Within r2SCAN + spin-orbit coupling, hole transport in ZrBr (R$\bar{3}$m, rhombohedral) (remark: The undoped crystal's own electrons and holes change the coefficient by 10 μV/K or more up to 10²⁰ per cm³ at 300 K, up to 10²⁰ at 600 K and up to 10²⁰ at 900 K, and the second set's often at heavier doping and lower temperature too. Those values, of which some even have their sign reversed, hang on the gap, and on giving electrons and holes the same relaxation time. r2SCAN usually makes a gap too narrow. HSE06 gives these bands a gap of 0.13 eV) is found to have a Seebeck coefficient at 600 K (doping 1e+18 per cm³) of -11 μV/K, a Seebeck coefficient at 600 K (doping 1e+19 per cm³) of -8 μV/K, a Seebeck coefficient at 600 K (doping 1e+20 per cm³) of 16 μV/K and a Seebeck coefficient at 600 K (doping 1e+21 per cm³) of 31 μV/K.

Sc$_{6}$IrAs$_{2}$ (P$\bar{6}$2m, hexagonal) was studied in r2SCAN, where its density of states within about 0.2 eV of the Fermi level equals 1.169 states/eV per atom.

ScCu$_{2}$ (I4/mmm, tetragonal) was studied in r2SCAN, where its elastic constant (C11) equals 141 GPa, its elastic constant (C12) equals 102 GPa, its elastic constant (C13) equals 86.9 GPa, its elastic constant (C33) equals 180 GPa, its elastic constant (C44) equals 50.3 GPa and its elastic constant (C66) equals 98.8 GPa.

SrAl$_{2}$O$_{4}$ (P2$_{1}$, monoclinic) was studied in r2SCAN, where its thermal expansion at 300 K (a) equals 2.8 ppm/K, its thermal expansion at 300 K (b) equals 10.7 ppm/K and its thermal expansion at 300 K (c) equals 9.1 ppm/K.